Calculations on Ru2Ge3 (space group R-3c, no. 167) with MACE-MPA-0 (machine-learned potential) yield a cell volume (hexagonal axes, Z = 6) of 507.6 Å³.